Simulation summary

r2SCAN gives TaWAl6 (Cmmm) a bulk resistivity at room temperature of 37.7 μΩ-cm.
PBEsol predicts that epsilon-ZrH$_2$ (I4/mmm) has a bulk resistivity at room temperature of 12.7 μΩ-cm.